Calculated properties

## CeFe2Al10 (Cmcm, No. 63), (111) slab, top layer a half-occupied layer of Fe, then Al
r2SCAN results
site-projected magnetic moment of the outermost Fe atoms: 2.62 μ_B
site-projected magnetic moment of the outermost Ce atoms: 1.02 μ_B

## NiIr2F9 (P321), (0001) surface, ending in half a plane of F over Ir, 3 F and Ni
r2SCAN results
site-projected magnetic moment of the outermost Ni atoms: 1.67 μ_B